Simulation summary

[HSE06 hybrid DFT] K2Ba2GaBO6 (Cm, No. 8): density = 4.261 g/cm^3, avg. NN distance rNN = 1.910 angstrom, lattice constant a = 10.14 angstrom, length of lattice vector b = 6.141 angstrom, c = 6.843 angstrom, β (conventional cell) = 104.4 deg